When Ba3Pd2Sn3 [Cmcm] is calculated with r2SCAN meta-GGA, the imaginary part of the dielectric constant due to interband transitions at 0.5 eV is 29, the imaginary part of the dielectric constant due to interband transitions at 0.75 eV is 24, the imaginary part of the dielectric constant due to interband transitions at 1 eV is 21, the imaginary part of the dielectric constant due to interband transitions at 1.25 eV is 18, the imaginary part of the dielectric constant due to interband transitions at 1.5 eV is 17 and the imaginary part of the dielectric constant due to interband transitions at 2 eV is 14.
We ran r2SCAN meta-GGA on Ca2NiAl3 [P63/mmc] and found that its imaginary part of the dielectric constant due to interband transitions at 0.5 eV is 41, its imaginary part of the dielectric constant due to interband transitions at 0.75 eV is 38, its imaginary part of the dielectric constant due to interband transitions at 1 eV is 30, its imaginary part of the dielectric constant due to interband transitions at 1.25 eV is 30, its imaginary part of the dielectric constant due to interband transitions at 1.5 eV is 27 and its imaginary part of the dielectric constant due to interband transitions at 2 eV is 20.